r²SCAN+rVV10 gives orthorhombic InSCl in Pmmn, no. 59 a magnetization M of 0.00 μ_B/atom. Boltzmann equation in PET-MAD, on a structure that the potential relaxed and DFT didn't predicts that rhombohedral Mg3TiN3F in R3m, no. 160 (temperature: 300) has a κC/(κP + κC) at room temperature (phonon BTE, ML potential) of 11 %, a relative contribution of four-phonon processes to the scattering of heat-carrying modes at room temperature, from the Boltzmann transport equation with a machine-learned potential of 12 % and a phonon MFP at 50% of cumulative κL at room temperature from the Boltzmann transport equation with an MLIP of 8.1 nm.